Calculated properties

DFT-r2SCAN run on IrGa2 intermetallic (space group Fm-3m) finished: shear modulus G = 29 GPa, elastic modulus = 82 GPa
DFT-r2SCAN run on MgSbF5 (space group P21/c) finished: vibrational free energy at 50 K = 49 meV/atom, vibrational free energy at 100 K = 47 meV/atom, vibrational free energy at 200 K = 34 meV/atom, vibrational free energy at 298 K = 12 meV/atom, vibrational free energy at 600 K = -94 meV/atom, vibrational free energy at 1000 K = -292 meV/atom
HSEsol run on TiPd4 intermetallic (space group I4/m) finished: density of states within about 0.4 eV of the Fermi energy = 0.626 states/eV per atom
DFT-r2SCAN run on Nb2Co2SiGe (space group P-4m2), [001] axis strained uniaxially by +2.4% finished: mean atomic volume = 15.1 Å³/atom
r²SCAN+D3(BJ)+SOC run on K3H2F (space group P-3m1) finished: mean atomic volume = 20.5 Å³/atom
DFT-r2SCAN run on calcium manganese iridium silicide (Ca2MnIr3Si4) (space group P-4m2) finished: calcium 3d density of states at the Fermi energy per eV per calcium atom = 0.32, manganese 3d density of states at the Fermi energy per eV per manganese atom = 0.66, iridium 5d density of states at the Fermi energy per eV per iridium atom = 0.51, silicon 3p density of states at the Fermi energy per eV per silicon atom = 0.38
DFT-HSE06 run on K3Ta3O6(BO3)2 (space group P-62m), (10-10) facet, outermost layer a half-occupied layer of O, subsurface K, from the bulk band edges finished: conduction band minimum below the vacuum level = 3.81 eV
r²SCAN with HSE06 band edges run on RbBaScSi3O9 (space group P21/c), K on Ba's site (remark: further charges may be stable) finished: emission bandwidth at 300 K for electron capture by a center of charge 0 = 0.79 eV
r²SCAN+rVV10 run on tetragonal Hf5Te4 (110)/hexagonal TiSe (10-10) junction finished: work of separation = 0.64 J/m2, shortest interatomic distance across the interface = 2.63 Å, contact potential difference V_CPD = -0.43 eV
DFT-PBEsol run on cubic Laves phase CaAl2 finished: E_form = -0.34 eV atom⁻¹ [measured: formation enthalpy = -100 kJ/mol]
DFT-r2SCAN run on Ca4ScAg5 intermetallic (space group P4/mmm) finished: shear modulus G = 18.8 GPa, elastic modulus = 49.7 GPa, ν = 0.32, D_calc = 5.18 g cm⁻³, incompressibility K = 46.5 GPa, universal elastic anisotropy index = 0.15
r²SCAN+rVV10 run on Rb4SmTm3Se8 (space group R-3m) finished: me* (DOS) = 1.2 m₀, effective density of states for electrons at T = 300 K = 3.4e+19 cm⁻³, CB1–CB2 separation = 0.00 eV, mh* = 0.69 m₀, hole DOS mass mdh = 1.4 m₀, 300 K effective density of valence-band states NV = 4.2e+19 cm⁻³
PBEsol+D3 run on InBr3 (space group C2/m), sheet, 2 layers finished: calculated band gap = 2.60 eV
r²SCAN+rVV10 run on CsNaMg2As2 (space group P4mm) finished: electron effective mass = 0.19 m₀
r²SCAN+rVV10 run on Ni2SbSe3 (space group R-3m) finished: calculated band gap = 0.00 eV
DFT-r2SCAN run on RbKPdTeO5 (space group P21/m) finished: mean atomic volume = 15.1 Å³/atom
DFT-r2SCAN run on Nb5WCo4 intermetallic (space group P4/mmm), [001] axis strained uniaxially by -0.75% finished: mean atomic volume = 14.6 Å³/atom
r²SCAN+rVV10 run on AgCu2AsTe4 (space group I-42m) finished: one-dimensional r.m.s. amplitude of vibration of silver atoms at 0 K = 0.051 Å, one-dimensional r.m.s. amplitude of vibration of copper atoms at 0 K = 0.053 Å, one-dimensional r.m.s. amplitude of vibration of arsenic atoms at 0 K = 0.044 Å, one-dimensional r.m.s. amplitude of vibration of tellurium atoms at 0 K = 0.042 Å
SevenNet-0 (machine-learned potential) run on iron cobalt nickel nitride (FeCo2NiN) (space group P4/mmm) finished: frequency of the lowest Γ-point optical mode (negative values denote imaginary frequencies) = 87.44 cm⁻¹
AMSET (on r²SCAN's bands) run on orthorhombic perovskite sodium magnesium hydride, wavelength: 193, thickness: 2000, diameter: 80, bias: 5, gap: HSE06, bands: semilocal finished: electron mobility in the photodiode = 74.8 cm²/Vs, hole drift mobility in the photodiode = 28.3 cm²/Vs
r²SCAN+rVV10 run on P63/mmc NiSb(10-11) on C2/m Al2O3(100) finished: shortest interatomic distance across the interface = 2.02 Å, interface dipole = 0.580 eV
HISS run on LaAu4 (space group I4/mmm), (001) surface, 4.8 Å film (remark: doubtful: it includes the strain energy of another functional's geometry) finished: surface energy σ = 0.89 J/m2
DFT-r2SCAN run on HfCrSi (space group P-62m) finished: ε1 at 633 nm = 5.0, ε″(633 nm) = 24
r²SCAN+U run on magnesium iron titanium oxide (MgFeTiO4) (space group P41) finished: magnetization = 0.61 T